DFT results

Within PBEsol, WAl3N4 (P-6m2) is found to have a volume of the unit cell of 72.00 Å³ and a number of formula units Z of 1. Within r2SCAN, Ca2MgZn3Si4 (P-4m2) is found to have a unit-cell volume of 187.0 Å³ and a number of formula units Z of 1. Within PBEsol, ordered BeS0.5Se0.5 (I-42d) is found to have a unit cell volume of 249.1 Å³, a number of atoms in the cell of 16 and a volume per atom of 15.57 Å³. Within SevenNet-l3i5 (machine-learned potential), Pb3S2Se (Cmcm) (remark: doubtful: it relaxed to a cell whose proportions differ from the given one's by over 8%) is found to have a cell volume V of 807.2 Å³, a number of atoms in the cell of 24 and a volume per atom of 33.63 Å³. V12Rh3Si (Pmmm) was studied in r2SCAN, where its unit cell volume equals 211.5 Å³ and its number of atoms in the cell equals 16. Ag3SCl (R3) was studied in PBEsol, where its cell volume V (hexagonal axes, 15 atoms) equals 306.8 Å³. CuNbF8 (P2_1/c) was studied in r2SCAN+rVV10, where its volume of the conventional unit cell equals 536.8 Å³ and its number of atoms in the cell equals 40. Sc3NiAl3Ge2 (P-62m) was studied in r2SCAN, where its unit-cell volume equals 151.6 Å³ and its number of formula units Z equals 1. low cristobalite (silicon dioxide) was studied in PBE+D3(BJ), where its unit-cell volume (Z = 4) equals 165.8 Å³ and its volume per atom equals 13.82 Å³. LaAuGe (P6_3mc) was studied in MACE-MPA-0 (machine-learned potential), where its cell volume V equals 146.6 Å³ and its number of formula units Z equals 2. Within HSE06+D3, Cd2O(OH)F (R-3m) is found to have a cell volume (hexagonal axes) of 425.5 Å³ and a number of formula units Z of 6. SrYMg4Co2 (Amm2) was studied in MACE-MPA-0 (machine-learned potential), where its unit cell volume equals 358.4 Å³ and its number of atoms in the cell equals 16. Within PET-OMat-S (machine-learned potential), TiAg2 (P4/nmm) is found to have a unit cell volume of 105.6 Å³ and a number of formula units Z of 2. Within PBE, Mg2CdSn2S5 (I4/mmm) is found to have a unit cell volume of 431.3 Å³ and a number of formula units Z of 2. Within HSE06, Li3Hg2In3Se8 (P-4) is found to have a unit cell volume (16 atoms) of 433.5 Å³. Al5N2P2Sb (I-4m2) was studied in PBEsol, where its cell volume V (20 atoms) equals 337.6 Å³. Ba2La6O11 (R-3m) was studied in r2SCAN+rVV10, where its volume of the unit cell (hexagonal axes) equals 983.8 Å³ and its number of atoms in the cell equals 57. Within r2SCAN, Ta3C2N (P6_3/mmc) is found to have a conventional cell volume (12 atoms) of 131.9 Å³ and a volume per atom of 10.99 Å³. ordered Zn0.25Cd0.75Te (Pm-3m) was studied in r2SCAN, where its cell volume equals 217.2 Å³, its number of atoms in the cell equals 8 and its volume per atom equals 27.15 Å³. MnRh5 (Cmmm) was studied in r2SCAN, where its conventional cell volume (Z = 2) equals 164.8 Å³. Within r2SCAN+rVV10, rock-salt rubidium iodide (Fm-3m) is found to have a unit cell volume of 389.5 Å³, a number of atoms in the cell of 8 and a volume per atom of 48.69 Å³. Within PBE, HfSi2O6 (C222) (remark: doubtful) is found to have a unit cell volume (Z = 2) of 315.0 Å³ and a volume per atom of 17.50 Å³. Within r2SCAN+U+rVV10, thorium orthosilicate (ThSiO4) (I4_1/amd) is found to have a conventional cell volume (Z = 4) of 321.4 Å³. Within PBE, Nd2Ni6As5 (I4/mmm) is found to have a unit cell volume (26 atoms) of 419.4 Å³. Lu5N3O3 (Pmm2) was studied in r2SCAN, where its conventional cell volume (Z = 1) equals 203.1 Å³ and its volume per atom equals 18.46 Å³. Within r2SCAN, ThNiAl (P-62m) is found to have a unit-cell volume (Z = 3) of 174.0 Å³. Within PBEsol, GeBi2S2Te2 (Pmm2) is found to have a unit cell volume (Z = 2) of 409.3 Å³. Within r2SCAN-L, WRu2Cu (Fm-3m) is found to have a unit-cell volume (Z = 4) of 223.9 Å³ and a volume per atom of 13.99 Å³. LiGaF4 (P-43m) was studied in PET-MAD-S 1.6 (machine-learned potential), where its unit cell volume equals 73.85 Å³, its number of formula units Z equals 1 and its volume per atom equals 12.31 Å³. HfTiSe4 (Pmn21) was studied in r2SCAN, where its cell volume (12 atoms) equals 303.8 Å³. ordered Hg0.25Zn0.75Se0.25Te0.75 (R3m) was studied in vdW-DF2, where its unit-cell volume (hexagonal axes) equals 783.3 Å³, its number of atoms in the cell equals 24 and its volume per atom equals 32.64 Å³. Within r2SCAN, Sb3O7F (Cmmm) is found to have a conventional cell volume (Z = 2) of 261.8 Å³ and a volume per atom of 11.90 Å³.